hexagonal Au3 Ru1 [P-6m2]; BEEF-vdW; cell volume V (4 atoms): 70.13 Å³; volume per atom: 17.53 Å³
ScHf2TiN4 [Cmmm]; PBEsol; cell volume V (Z = 2): 173.1 Å³